compound & symmetry & theory & remark & result \\
\hline
cubic BaPbO$_{3}$ & - & SG4 & - & cell volume V 78.68 Å³; number of atoms in the cell 5 \\
monoclinic Hf$_{3}$CuGa$_{3}$ & No. 12 & r2SCAN meta-GGA & - & cell volume V 486.6 Å³; number of atoms in the cell 28 \\
trigonal VWSi$_{2}$C$_{4}$ & No. 156 & r²SCAN-L & - & cell volume V (8 atoms) 89.54 Å³; volume per atom 11.19 Å³ \\
orthorhombic In$_{3}$Ga$_{2}$AsSb$_{4}$ & No. 44 & r2SCAN meta-GGA & - & cell volume V 625.7 Å³; number of formula units Z 2 \\
3R-CaSi2 & R-3m & r2SCAN meta-GGA & - & cell volume V (hexagonal axes, 9 atoms) 201.7 Å³ \\
monoclinic Ta$_{8}$Nb$_{3}$ & No. 12 & r2SCAN meta-GGA & - & cell volume V (Z = 2) 396.7 Å³ \\
GaB2NAs2 & P3m1 & PET-MAD-S 1.6 (machine-learned potential) & - & cell volume V 78.16 Å³; number of formula units Z 1 \\
HgIn2SnI4 & C2/m & r²SCAN+rVV10 & - & cell volume V 584.2 Å³; number of formula units Z 2 \\
orthorhombic NbW$_{3}$S$_{8}$ & No. 25 & GFN1-xTB (tight binding) & - & cell volume V (Z = 1) 202.7 Å³; volume per atom 16.89 Å³ \\
monoclinic RbKTl$_{2}$Br$_{4}$ & No. 10 & PET-MAD-S 1.6 (machine-learned potential) & - & cell volume V (8 atoms) 305.7 Å³ \\
Zn2WMoN4 & P-6m2 & MACE-MPA-0 (machine-learned potential) & - & cell volume V 81.54 Å³; number of formula units Z 1; volume per atom 10.19 Å³ \\
hexagonal Li$_{7}$BiSe$_{2}$ & No. 194 & r2SCAN meta-GGA & - & cell volume V (20 atoms) 388.8 Å³ \\
MnP-type PtGe & No. 62 & MACE-MPA-0 (machine-learned potential) & - & cell volume V 134.2 Å³; number of atoms in the cell 8; volume per atom 16.78 Å³ \\
tetragonal WPdNi$_{6}$ & No. 123 & HSE06 hybrid DFT & - & cell volume V 92.78 Å³; number of formula units Z 1 \\
cubic AuZn & No. 198 & PET-MAD-S 1.6 (machine-learned potential) & - & cell volume V 127.5 Å³; number of formula units Z 4 \\
hexagonal DyNiAl & No. 189 & r2SCAN meta-GGA & - & cell volume V (Z = 3) 160.2 Å³; volume per atom 17.80 Å³ \\
tetragonal HfAgGa$_{2}$ & No. 123 & DFT (PBEsol) & - & cell volume V 67.26 Å³; number of formula units Z 1 \\
alpha-Sn & - & PET-MAD-S 1.6 (machine-learned potential) & - & cell volume V (8 atoms) 285.0 Å³ \\
tetragonal PtRuCuAl & No. 131 & HSE06 hybrid DFT & doubtful & cell volume V (Z = 2) 106.8 Å³; volume per atom 13.35 Å³ \\
trigonal LiMgAlF$_{6}$ & No. 149 & DFT (PBEsol) & - & cell volume V (9 atoms) 88.58 Å³ \\
rhombohedral Pb$_{2}$GeSn & No. 166 & HISS & - & cell volume V (hexagonal axes) 820.8 Å³; number of formula units Z 6 \\
hexagonal Y$_{3}$NiIn$_{2}$Ga$_{3}$ & No. 189 & r²SCAN+rVV10 & - & cell volume V (9 atoms) 188.1 Å³; volume per atom 20.90 Å³ \\
orthorhombic SrZrO$_{3}$ & No. 63 & HSE06 hybrid DFT & - & cell volume V 553.2 Å³; number of formula units Z 8 \\
tetragonal MgO & No. 136 & DFT (PBEsol) & - & cell volume V 99.41 Å³; number of atoms in the cell 8 \\
Dion–Jacobson layered perovskite RbCa$_{2}$Ta$_{3}$O$_{10}$ & - & DFT (PBE) & - & cell volume V (Z = 1) 237.3 Å³; volume per atom 14.83 Å³ \\
orthorhombic RuPdSi$_{2}$ & No. 26 & r2SCAN meta-GGA & - & cell volume V 111.8 Å³; number of formula units Z 2 \\
orthorhombic LiPO$_{3}$ & No. 72 & HSE06 hybrid DFT & - & cell volume V 483.6 Å³; number of atoms in the cell 40; volume per atom 12.09 Å³ \\
tetragonal Ba$_{2}$V$_{5}$O$_{9}$ & No. 123 & DFT (PBE) & - & cell volume V (Z = 1) 183.8 Å³ \\
orthorhombic SrLa$_{3}$SbSe$_{4}$ & No. 36 & r2SCAN meta-GGA & - & cell volume V (36 atoms) 1176 Å³ \\
Ti2CuAl4 & R-3m & SevenNet-0 (machine-learned potential) & doubtful: it relaxed to a cell whose proportions differ from the given one's by over 8% & cell volume V (hexagonal axes, Z = 3) 329.1 Å³ \\
triclinic RhVOF$_{4}$ & No. 2 & r²SCAN+U & - & cell volume V (56 atoms) 655.2 Å³; volume per atom 11.70 Å³ \\
orthorhombic InN & No. 55 & r2SCAN meta-GGA & - & cell volume V (16 atoms) 254.2 Å³ \\